LiMgTaO3 (space group Imm2) was studied in r2SCAN+rVV10, where its plasma energy (minimum over polarisation directions) equals 0.45 eV, its principal plasma energy ratio ħω_p,mid/ħω_p,max equals 0.30, its flat-surface solar absorptance equals 41 %, its visible light transmittance of a film 10 nm thick equals 85 %, its localized surface plasmon resonance quality factor −ε1/ε2 at 633 nm equals 3.39 and its R at 633 nm equals 63 %.
Sc18O4N13H (space group P4/mmm) was studied in r²SCAN, where its plasma energy (minimum over polarisation directions) equals 3.54 eV, its principal plasma energy ratio ħω_p,mid/ħω_p,max equals 0.95, its flat-surface solar absorptance equals 50 %, its visible light transmittance of a film 200 nm thick equals 9 %, its localized surface plasmon resonance quality factor −ε1/ε2 at 555 nm equals 0.00 and its R at 555 nm equals 7 %.